Computed values

LaRu2Si (Pnma, #62) by r2SCAN+rVV10 => conventional cell volume (Z = 4) 280.0 Å³
Cs2Ag2TiSe4 (P42/mcm, #132) by DFT (PBE) => conventional cell volume 573.5 Å³, number of atoms in the cell 18
Mg2Cd2S3Se (Cm) by DFT (r2SCAN) => conventional cell volume 397.4 Å³, number of formula units Z 2
Pd5Ga (Pmmn, #59) by DFT (PBEsol) => conventional cell volume 172.8 Å³, number of atoms in the cell 12
Ta2MoTe6 (C2/m) by r2SCAN+rVV10 => conventional cell volume (18 atoms) 488.3 Å³
alpha-iron(III) oxide (R-3c, #167) by r2SCANh => conventional cell volume (hexagonal axes) 299.1 Å³, number of atoms in the cell 30, volume per atom 9.970 Å³
HfAlN (P31m, #157) by MACE-MPA-0 (machine-learned potential) => conventional cell volume 117.2 Å³, number of atoms in the cell 9
CuBC4N4 (copper(I) tetracyanoborate) (P-43m, #215) by DFT (r2SCAN) => conventional cell volume 156.2 Å³, number of atoms in the cell 10
NiPt3Pd2Au2 (Fmm2, #42) by EAM (force field) => conventional cell volume (Z = 4) 477.9 Å³
ceria (cerium dioxide) by PET-OMat (a learned potential that was trained on PBE), at its own relaxed structure and not DFT's => conventional cell volume 163.1 Å³, number of atoms in the cell 12
AuIrO4 (C2/c, #15) by DFT (r2SCAN) => conventional cell volume (Z = 8) 560.2 Å³, volume per atom 11.67 Å³
AlB3Sb2As2 (Pm, #6) by DFT (r2SCAN) => conventional cell volume (Z = 2) 296.5 Å³, volume per atom 18.53 Å³